Computed values

Hf₅Co₄Rh (P4/mmm); r²SCAN; local magnetic moment on Rh: 0.19 Bohr magnetons
PuBrCl₂ (Cc); r2SCAN+rVV10; local magnetic moment on Pu: 4.71 Bohr magnetons; local magnetic moment on Br: -0.04 Bohr magnetons
BiZnF₆ (P3̄1c); r²SCAN; local magnetic moment on Bi: 0.03 Bohr magnetons
vanadium(IV) selenide (C2/m); r2SCAN+rVV10; local magnetic moment on V: 1.26 Bohr magnetons; local magnetic moment on Se: -0.13 Bohr magnetons
K₂Np₂S₅ (Cmce); r²SCAN; local magnetic moment on Np: 2.97 Bohr magnetons
Cs₃Ce₃PuSe₈ (R3̄m); r2SCAN+rVV10; local magnetic moment on Ce: 0.77 Bohr magnetons; local magnetic moment on Pu: 4.73 Bohr magnetons
MnPaGe₂O₈ (I4̄m2); r2SCAN+U; local magnetic moment on Mn: 3.69 Bohr magnetons
Ta₂NbSe₄S₂ (P3m1); r2SCAN+rVV10; local magnetic moment on Nb: 0.41 Bohr magnetons
UW₃O₁₁ (Pmma); r2SCAN+U; local magnetic moment on U: 0.82 Bohr magnetons
Yb2CoH5 (I4mm); r²SCAN; local magnetic moment on Yb: -0.15 Bohr magnetons; local magnetic moment on Co: 0.32 Bohr magnetons
AgZn₂MnS₄ (I4̄2m); r²SCAN; local magnetic moment on Ag: -0.08 Bohr magnetons; local magnetic moment on Mn: 3.84 Bohr magnetons; local magnetic moment on S: -0.06 Bohr magnetons
MgHfCo4 (F-43m); r²SCAN; local magnetic moment on Mg: -0.07 Bohr magnetons; local magnetic moment on Hf: -0.35 Bohr magnetons; local magnetic moment on Co: 1.64 Bohr magnetons
CoRh4Zn2Sn (P4/mmm); r²SCAN; local magnetic moment on Co: 2.36 Bohr magnetons; local magnetic moment on Rh: 0.29 Bohr magnetons
VFeCo (I4mm); r²SCAN; local magnetic moment on V: -1.14 Bohr magnetons; local magnetic moment on Fe: 2.67 Bohr magnetons; local magnetic moment on Co: 1.77 Bohr magnetons
La2Ni3IrSn4 (P-4m2); r²SCAN; local magnetic moment on Ir: 0.22 Bohr magnetons
AgTcH2F8 (P-1); r2SCAN+rVV10; local magnetic moment on Tc: 1.06 Bohr magnetons
Th₃Co₃Sb₄ (I4̄3d); r²SCAN; local magnetic moment on Th: -0.08 Bohr magnetons; local magnetic moment on Co: 1.08 Bohr magnetons; local magnetic moment on Sb: 0.05 Bohr magnetons
TaFeNiIr (Pmmm); r²SCAN; local magnetic moment on Ta: -0.34 Bohr magnetons; local magnetic moment on Fe: 2.35 Bohr magnetons; local magnetic moment on Ni: 0.05 Bohr magnetons; local magnetic moment on Ir: 0.12 Bohr magnetons
Fe₂CoP (I4̄); r²SCAN; local magnetic moment on Co: 1.33 Bohr magnetons; local magnetic moment on P: -0.06 Bohr magnetons
PbLaPaO₂ (I4mm); r²SCAN; local magnetic moment on Pb: -0.03 Bohr magnetons; local magnetic moment on Pa: 0.62 Bohr magnetons
AuTc(PO4)2 (P-1); r²SCAN; local magnetic moment on Au: -0.42 Bohr magnetons; local magnetic moment on Tc: 1.61 Bohr magnetons
Sr₂FeGeO₆ (Fm3̄m); r2SCAN+U; local magnetic moment on Fe: 3.61 Bohr magnetons
CoIr₃ (P6₃/mmc); r²SCAN; local magnetic moment on Co: 2.16 Bohr magnetons; local magnetic moment on Ir: 0.47 Bohr magnetons
NaNpH₂Cl₈ (P1̄); r2SCAN+rVV10; local magnetic moment on Np: 2.14 Bohr magnetons
CaMn₄P₁₂ (Im3̄); r²SCAN; local magnetic moment on Ca: -0.08 Bohr magnetons; local magnetic moment on Mn: 1.70 Bohr magnetons; local magnetic moment on P: -0.06 Bohr magnetons
CuNiMnTe3 (P21/m); r2SCAN+rVV10; local magnetic moment on Ni: -0.67 Bohr magnetons; local magnetic moment on Mn: 3.83 Bohr magnetons
MnFe₂Pd₉ (P4/mmm); r²SCAN; local magnetic moment on Mn: 4.14 Bohr magnetons; local magnetic moment on Fe: 3.55 Bohr magnetons
Na₂BaPuBr₈ (P2/m); r2SCAN+rVV10; local magnetic moment on Pu: 4.03 Bohr magnetons
Ce₂AlVO₆ (P2₁/c); r2SCAN+U; local magnetic moment on Ce: 0.95 Bohr magnetons; local magnetic moment on V: 1.50 Bohr magnetons
Ni₁₂Pt₃Al (P4/mmm); r²SCAN; local magnetic moment on Al: -0.04 Bohr magnetons
FeCoRh₂ (I4̄m2); r²SCAN; local magnetic moment on Fe: 3.26 Bohr magnetons; local magnetic moment on Co: 2.20 Bohr magnetons
Sr₂Pt₂O₇ (Fd3̄m); r²SCAN; local magnetic moment on Pt: 0.28 Bohr magnetons